Simulation summary

Crystal, Space group, Method, Result
monoclinic UPbRb₂S₄, "P2/m, No. 10", r2SCAN+rVV10, nearest neighbours (U–S) 2.68 Å; nearest neighbours (Pb–S) 2.96 Å; nearest neighbours (Rb–S) 3.23 Å
W2MoB, Cmcm, r2SCAN meta-GGA, nearest neighbours (W–B) 2.30 Å; nearest neighbours (Mo–B) 2.40 Å
monoclinic potassium hexabromoplatinate(IV) (K₂PtBr₆), "C2/m, No. 12", r2SCAN+rVV10, nearest neighbours (Pt–Br) 2.48 Å; nearest neighbours (K–Br) 3.32 Å
monoclinic strontium hydroxide iodide (Sr(OH)I), "C2/m, No. 12", r2SCAN meta-GGA, nearest neighbours (O–H) 0.96 Å; nearest neighbours (Sr–O) 2.48 Å; nearest neighbours (H–I) 3.13 Å
hexagonal BiSnTi₄N₂, "P6̄m2, No. 187", r2SCAN meta-GGA, nearest neighbours (Ti–N) 2.11 Å; nearest neighbours (Ti–Sn) 2.96 Å; nearest neighbours (Ti–Bi) 2.98 Å
orthorhombic ZnSc₃N, "Imma, No. 74", r2SCAN meta-GGA, nearest neighbours (Sc–N) 2.20 Å; nearest neighbours (Sc–Zn) 2.77 Å
rhombohedral Cd₄KSb₃, "R3̄m, No. 166", r2SCAN+rVV10, nearest neighbours (Cd–Sb) 2.81 Å; nearest neighbours (K–Sb) 3.54 Å
NiWO4, P2/c, r2SCAN+U, nearest neighbours (W–O) 1.80 Å; nearest neighbours (Ni–O) 2.05 Å